[r²SCAN+rVV10 with HSE06 band edges] hexagonal C(0001) deposited on SrGa4O7(110) (remark: this method failed a lab check: a barrier's change between two metals on one substrate): Schottky barrier height for electrons = 1.77 eV, Schottky barrier height for holes = 2.61 eV
[r²SCAN+rVV10] monoclinic Br8Na2NpSr (No. 10): magnetization = 0.087 T
[r2SCAN] VFeCoIr (Pmmm): plasma energy = 4.83 eV, rms band velocity at the Fermi level = 3.89 ×10⁵ m/s, figure of merit ρ_0λ = 9.10 ×10⁻¹⁶ Ω m², smallest principal plasma frequency = 4.30 eV, largest principal value of ω_p = 5.32 eV, product of resistivity and electron mean free path along the most favourable axis = 7.35 ×10⁻¹⁶ Ω m²
[r²SCAN+rVV10] triclinic Br6CuSe2 (No. 2): energy above the ground-state hull = 24 meV per atom, cohesive energy E_c = 2.25 eV per atom, mass density = 4.43 g/cc
[r2SCAN] zinc-blende CdS (No. 216), neutral vacancy on the sulfur sublattice (V_{S}), μ_S at the S-rich limit: defect formation energy (no ionic relaxation) = 3.67 eV, ΔM_tot = 0.0 Bohr magnetons
[r2SCAN] K3Na4Si3(BF4)F18 (Imm2): m_e* (DOS) = 0.59 mₑ, effective density of states for electrons at room temperature = 1.1e+19 cm⁻³, splitting between the lowest and second-lowest conduction bands = 1.89 eV, valence-band density-of-states effective mass = 31 mₑ, VB effective density of states at room temperature = 4.4e+21 cm⁻³, VB1–VB2 splitting = 0.00 eV
[r2SCAN] orthorhombic Ba3In2Rh3 (No. 62): number of electrons in occupied 5p states per Ba atom = 5.9, centre of gravity of the occupied Ba 5p states with respect to the Fermi energy = -13.73 eV, number of electrons in occupied 4d states per Rh atom = 8.8, centre of gravity of the occupied Rh 4d states with respect to the Fermi energy = -1.67 eV, number of electrons in occupied 5s states per In atom = 1.4, centre of gravity of the occupied In 5s states with respect to the Fermi energy = -5.65 eV
[r2SCAN] Mo2CoNi (Pmmm): bandwidth of hyperbolic dispersion = 0.00 eV, average interband ε₂ between 800 and 2500 nm = 59
[r²SCAN+rVV10] tetragonal As4CdGa2Sn (No. 121): shear elastic modulus = 34 GPa, tensile modulus = 87 GPa
[r²SCAN+rVV10] amorphous tantalum silicon oxide (Ta0.69Si0.31O2.345) (remark: a learned potential made the glass): ρ = 5.96 g/cc
[PBEsol] orthorhombic Pt4Si3Zn (No. 31): mass density = 13.01 g/cc, ΔE vs. competing phases = -19 meV per atom, D(E_F) = 0.19 per eV per atom
[r²SCAN+rVV10] hexagonal Te2Zr (No. 186): bare Drude plasma energy = 1.50 eV, unscreened plasma energy (minimum over polarisation directions) = 0.31 eV, lowest-energy plasmon = 6.49 eV, −ε′/ε″ (633 nm) = 0.07, solar-weighted absorptance of an optically thick sample = 58 %, luminous transmittance T_lum for a 10 nm thin film = 60 %